Computed values

With PBEsol, we obtain for orthorhombic N8Nb7Zr (space group Pmmm, #47) a conventional cell volume (16 atoms) of 170.3 Å³. Calculations on InAl3Sb2As2 (space group P3m1) with PBEsol yield a conventional cell volume of 217.2 Å³ and a number of formula units Z of 1.